Computed values

NiCoFeF₆ (P4₂nm, tetragonal) | r2SCAN+U | incompressibility 118 GPa
Zr₃Pd₄Sb₄ (I4̄2m, tetragonal) | r²SCAN (remark: signs depend on the cell's orientation) | SHG tensor component d14 -113 pm/V